strontium diselenite (P-1) by r2SCAN shifted to the HSE06 gap => refractive index extrapolated to infinite wavelength 1.83, high-frequency dielectric constant 3.35, real part of the complex refractive index at 589 nm 1.86, long-wavelength refractive-index anisotropy 0.077, optical birefringence at 589 nm 0.084, Abbe value 33
Sr3Fe3TaSi2O14 (P321) by r2SCAN+U shifted to the HSE06 gap => refractive index extrapolated to infinite wavelength 1.85, high-frequency dielectric constant 3.43, real part of the complex refractive index at 589 nm 1.89, long-wavelength refractive-index anisotropy 0.055, optical birefringence at 589 nm 0.062, Abbe value 29
CdAl2Te3Se (P1) by r2SCAN+rVV10 shifted to the HSE06 gap => refractive index extrapolated to infinite wavelength 2.62, high-frequency dielectric constant 6.85, real part of the complex refractive index at 589 nm 2.85, long-wavelength refractive-index anisotropy 0.034, optical birefringence at 589 nm 0.057, photon energy hν at the 1 per micron onset of direct absorption 2.66 eV
Cs3AuCl2 (Immm) by r2SCAN+rVV10 shifted to the HSE06 gap => refractive index extrapolated to infinite wavelength 1.79, high-frequency dielectric constant 3.19, real part of the complex refractive index at 589 nm 1.85, long-wavelength refractive-index anisotropy 0.022, optical birefringence at 589 nm 0.034, Abbe value 15
Rb3KTl2I6 (C2/m) by r2SCAN+rVV10 shifted to the HSE06 gap => refractive index extrapolated to infinite wavelength 1.90, high-frequency dielectric constant 3.61, real part of the complex refractive index at 589 nm 1.97, long-wavelength refractive-index anisotropy 0.012, optical birefringence at 589 nm 0.016, Abbe value 18
C7H4Cl4FGaO (P21/m) by r2SCAN+rVV10 shifted to the HSE06 gap => refractive index extrapolated to infinite wavelength 1.75, high-frequency dielectric constant 3.07, real part of the complex refractive index at 589 nm 1.81, long-wavelength refractive-index anisotropy 0.317, optical birefringence at 589 nm 0.403, Abbe value 16
MgFeInO4 (Imma) by r2SCAN+U shifted to the HSE06 gap => refractive index extrapolated to infinite wavelength 1.95, high-frequency dielectric constant 3.80, real part of the complex refractive index at 589 nm 2.00, long-wavelength refractive-index anisotropy 0.029, optical birefringence at 589 nm 0.032, Abbe value 24
ZnGa4As4S (R3m) by r2SCAN shifted to the HSE06 gap => refractive index extrapolated to infinite wavelength 3.07, high-frequency dielectric constant 9.43, real part of the complex refractive index at 589 nm 3.48, long-wavelength refractive-index anisotropy 0.048, optical birefringence at 589 nm 0.007, photon energy hν at the 1 per micron onset of direct absorption 1.55 eV
Rb2TlCaCl5 (P4/mmm) by r2SCAN+rVV10 shifted to the HSE06 gap => refractive index extrapolated to infinite wavelength 1.67, high-frequency dielectric constant 2.78, real part of the complex refractive index at 589 nm 1.70, long-wavelength refractive-index anisotropy 0.022, optical birefringence at 589 nm 0.020, Abbe value 30
disodium triselenide (Pnma) by r2SCAN shifted to the HSE06 gap => refractive index extrapolated to infinite wavelength 2.56, high-frequency dielectric constant 6.58, real part of the complex refractive index at 589 nm 2.98, long-wavelength refractive-index anisotropy 1.116, optical birefringence at 589 nm 1.739, photon energy hν at the 1 per micron onset of direct absorption 2.53 eV
Ba5Re3O15Br (P63cm) by r2SCAN shifted to the HSE06 gap => refractive index extrapolated to infinite wavelength 2.02, high-frequency dielectric constant 4.08, real part of the complex refractive index at 589 nm 2.08, long-wavelength refractive-index anisotropy 0.069, optical birefringence at 589 nm 0.083, Abbe value 24
SnP4O12 (C2/c) by r2SCAN shifted to the HSE06 gap => refractive index extrapolated to infinite wavelength 1.61, high-frequency dielectric constant 2.59, real part of the complex refractive index at 589 nm 1.62, long-wavelength refractive-index anisotropy 0.022, optical birefringence at 589 nm 0.023, Abbe value 71